Computed values

| formula | space group | theory | unit cell volume [Å³] | number of formula units Z |
|---|---|---|---|---|
| Ac2MgO4 | I4/mmm | r²SCAN+U+rVV10 | 223.3 | 2 |